crystal & symmetry & method & result \\
\hline
Sc$_2$O$_3$ & No. 194 & HSE06 & cell volume 122.1 Å³; number of atoms in the cell 10 \\
LiTaF$_6$ & No. 12 & PBEsol & cell volume (16 atoms) 240.2 Å³; volume per atom 15.01 Å³ \\